InGaTe (space group No. 156) was studied in PET-OMAD-S (machine-learned potential), where its conventional cell volume equals 79.22 Å³ and its number of atoms in the cell equals 3.

MgCu₂CdSb₂ (space group No. 115) was studied in r2SCAN meta-GGA, where its volume of the unit cell equals 122.3 Å³, its number of formula units Z equals 1 and its volume per atom equals 20.38 Å³.

Al3N2P (space group P3m1) was studied in PET-OMAD-S (machine-learned potential), where its unit cell volume equals 79.46 Å³ and its number of formula units Z equals 1.

ScTi2N2 (space group C2/m) was studied in r2SCAN meta-GGA, where its unit-cell volume (Z = 4) equals 242.8 Å³.

Within DFT (PBEsol), AuIn2 (space group C2/m) is found to have a unit-cell volume of 132.3 Å³, a number of formula units Z of 2 and a volume per atom of 22.06 Å³.

Within MS2, Mo2C (space group Pbcn) is found to have a unit cell volume (12 atoms) of 147.6 Å³.

Within DFT-LDA, ZnGaAl (space group No. 216) is found to have a unit cell volume of 203.2 Å³, a number of formula units Z of 4 and a volume per atom of 16.93 Å³.

Within r2SCAN meta-GGA, Sr₂ZnSiS₅ (space group No. 4) is found to have a cell volume V (Z = 2) of 423.5 Å³ and a volume per atom of 23.53 Å³.

Mn₃Co₄Ga (space group No. 65) was studied in MACE-MPA-0 (machine-learned potential), where its volume of the unit cell equals 190.8 Å³ and its number of formula units Z equals 2.

Pd₃Ge (space group No. 194) was studied in DFT (PBEsol), where its volume of the unit cell equals 115.8 Å³ and its number of formula units Z equals 2.

Within r2SCAN meta-GGA, Ru2Ni2GeSi (space group P4mm) is found to have a cell volume V (6 atoms) of 76.05 Å³ and a volume per atom of 12.67 Å³.

Within Stillinger-Weber (force field), Cd₆Se₅Te (space group No. 156) is found to have a cell volume V of 343.9 Å³ and a number of atoms in the cell of 12.

Within r2SCAN meta-GGA, TaMo₂ (space group No. 164) is found to have a cell volume V of 48.93 Å³ and a number of atoms in the cell of 3.

AlB6N7 (space group Fmm2) was studied in r2SCAN+D3(BJ), where its cell volume equals 524.8 Å³ and its number of formula units Z equals 4.

Within r2SCAN meta-GGA, V₂W₃O₁₂ (space group No. 60) is found to have a conventional cell volume (68 atoms) of 1140 Å³.

Within r2SCAN meta-GGA, Ca₂Rh₃In (space group No. 166) is found to have a unit cell volume (hexagonal axes, Z = 3) of 344.3 Å³ and a volume per atom of 19.13 Å³.

In₅P₃As₂ (space group No. 160) was studied in PET-MAD-S 1.6 (machine-learned potential), where its volume of the unit cell (hexagonal axes) equals 803.1 Å³ and its number of formula units Z equals 3.

C18H11ClN2S (space group P-1) was studied in r2SCAN+rVV10, where its unit cell volume (Z = 2) equals 712.8 Å³.

Within r2SCAN+rVV10, NbO₂I (space group No. 8) is found to have a unit cell volume of 174.6 Å³, a number of atoms in the cell of 8 and a volume per atom of 21.82 Å³.

rock salt SrO was studied in revPBE+D3(BJ), where its cell volume (8 atoms) equals 136.8 Å³.

Rh2Cd3 (space group P-3m1) was studied in HSE12s, where its unit cell volume (5 atoms) equals 94.95 Å³ and its volume per atom equals 18.99 Å³.

TaNb₇Mo₄ (space group No. 139) was studied in DFT (PBEsol), where its cell volume equals 400.5 Å³, its number of formula units Z equals 2 and its volume per atom equals 16.69 Å³.

Within PET-OMat-S+D3(BJ) (machine-learned potential), Al₂GaB₃N₃P₃ (space group No. 157) is found to have a unit cell volume of 137.8 Å³, a number of formula units Z of 1 and a volume per atom of 11.48 Å³.

Li₃NbS₄ (space group No. 215) was studied in r2SCAN meta-GGA, where its unit cell volume equals 223.1 Å³ and its number of formula units Z equals 1.

Within PET-OMat-S (machine-learned potential), ordered Hf₀.₂₅Zr₀.₇₅Se₂ (space group No. 166) is found to have a volume of the unit cell (hexagonal axes) of 804.8 Å³ and a number of atoms in the cell of 36.

diamond cubic Si (space group No. 227) was studied in SevenNet-l3i5 (machine-learned potential), where its unit cell volume (8 atoms) equals 163.4 Å³.

Within DFT (PBEsol), CuCdGaS₃ (space group No. 8) is found to have a unit-cell volume of 242.8 Å³, a number of formula units Z of 2 and a volume per atom of 20.23 Å³.

ordered MnGa₀.₅Al₀.₅ (space group No. 47) was studied in DFT (PBE), where its unit cell volume equals 53.23 Å³ and its number of atoms in the cell equals 4.

Within r2SCAN meta-GGA, Hf4GaSe8 (space group F-43m) is found to have a cell volume V (Z = 4) of 1251 Å³.

Within r2SCAN meta-GGA, Sc₄CoPd₃ (space group No. 229) is found to have a volume of the unit cell of 279.0 Å³ and a number of formula units Z of 2.

Within r2SCAN meta-GGA, RbK₂IF₈ (space group No. 119) is found to have a unit cell volume (Z = 2) of 416.6 Å³.

Within MACE-MPA-0 (machine-learned potential), CrRu₈ (space group No. 139) is found to have a volume of the conventional unit cell (Z = 2) of 249.2 Å³.